Computed values

| formula | space group | theory | result |
|---|---|---|---|
| CdIn2Se2Te2 | Fmm2 | MACE-MPA-0 (machine-learned potential) | cell volume V (28 atoms) 949.7 Å³ |
| Mg5Y3 | I4/mmm | DFT (r2SCAN) | unit-cell volume 419.3 Å³; number of atoms in the cell 16; volume per atom 26.21 Å³ |
| Mg3Cd | P63/mmc | DFT (LDA) | cell volume V 167.2 Å³; number of formula units Z 2; volume per atom 20.90 Å³ |
| Ga$_4$GeTe$_2$Se$_2$ | C2 | r2SCANh | conventional cell volume (18 atoms) 483.3 Å³ |
| Mg2Zn3Te5 | R3m | MACE-MPA-0 (machine-learned potential) | unit cell volume (hexagonal axes) 953.8 Å³; number of formula units Z 3; volume per atom 31.79 Å³ |
| ordered Cd0.8Mg0.2Se0.1S0.1Te0.8 | #1 | DFT-PBEsol | unit cell volume 646.5 Å³; number of atoms in the cell 20 |
| NbTiCN | I$\bar{4}$m2 | PET-MAD-S 1.6 (machine-learned potential) | conventional cell volume 168.8 Å³; number of formula units Z 4 |
| PtPd$_2$La | P4/mmm | r2SCAN+rVV10 | unit cell volume (4 atoms) 73.28 Å³ |
| ZrPbSn$_2$O$_6$ | Fm$\bar{3}$m | DFT-PBEsol | volume of the unit cell (40 atoms) 579.4 Å³ |
| Sc2Zr8O19 | P-4m2 | r2SCAN+rVV10 | cell volume (29 atoms) 327.1 Å³ |
| cubic Laves phase Au$_2$Na | - | MACE-MPA-0 (machine-learned potential) | conventional cell volume 507.3 Å³; number of atoms in the cell 24 |
| TlCuZn14S16 | P3m1 | r2SCANh | cell volume (Z = 1) 637.4 Å³ |